{"formula": "PClF2", "sg": "P2_1/c", "xc": "r²SCAN+D4", "total magnetic moment per formula unit [μB]": 0.00}
{"formula": "Sr3ZrO5", "sg": "P2_1", "xc": "r²SCAN", "net moment [μB/formula unit]": 0.00}
{"formula": "Mg4NF5", "sg": "Cmmm", "xc": "r²SCAN+rVV10", "total magnetic moment per formula unit [μB]": 0.00}
{"formula": "Ca2Hg", "sg": "Pnma", "xc": "r²SCAN+rVV10", "magnetic moment [μB/formula unit]": 0.00}
{"formula": "TaCo5", "sg": "Cmmm", "xc": "r²SCAN", "magnetic moment per formula unit [μB]": 6.47}
{"formula": "CaY2O2", "sg": "I4/mmm", "xc": "r²SCAN", "net moment [μB/formula unit]": 0.00}
{"formula": "NaCuHfSe3", "sg": "Pnma", "xc": "r²SCAN+rVV10", "net magnetic moment [μB/formula unit]": 0.00}
{"formula": "Tb2S3", "sg": "Pnma", "xc": "HSE06+D3", "remark": "4f moments left out", "magnetic moment [μB/formula unit]": 0.00}
{"formula": "Sn2SeS", "sg": "Pmc2_1", "xc": "r²SCAN+rVV10", "magnetic moment [μB per formula unit]": 0.00}
{"formula": "Pt4Ni5", "sg": "I4/mmm", "xc": "GGA-PBEsol", "magnetic moment [μB per formula unit]": 4.57}
{"formula": "Nb3Fe8In", "sg": "P3m1", "xc": "r²SCAN", "magnetic moment per formula unit [μB]": 16.77}
{"formula": "L12 MnNi3", "sg": "Pm-3m", "xc": "r²SCAN+rVV10", "total magnetization [μB per formula unit]": 5.54}
{"formula": "RbRh2VTe6", "sg": "P-31m", "xc": "r²SCAN+rVV10", "remark": "the magnetic order is undecided", "total spin moment [μB/formula unit]": 1.72}
{"formula": "CrC2O4·2H2O", "sg": "I222", "xc": "r²SCAN+U+rVV10", "total magnetic moment [μB/formula unit]": 0.00}
{"formula": "CuHF3", "sg": "P2_1/c", "xc": "r²SCAN+U", "magnetic moment per formula unit [μB]": 0.00}
{"formula": "Tl2FeSe2", "sg": "Ibam", "xc": "r²SCAN+rVV10", "remark": "not the ground state", "magnetic moment [μB per formula unit]": 4.0}